Computed values

NaCdNpBr6 (space group P-31c); r2SCAN+U; heat of formation -1.59 eV atom⁻¹
Ag2BeSiSe4 (space group I-4), Si on the Se site; r2SCAN with HSE06 band edges (remark: further charges may be stable); emission FWHM at 300 K for hole capture in charge state -1 0.24 eV
La12MgNi6 (space group Im-3); DFT (r2SCAN); shear modulus 14 GPa; modulus of elasticity 37 GPa
Zr2Au3Al5 (space group Cmc21); r2SCAN+rVV10; calculated bandgap 0.00 eV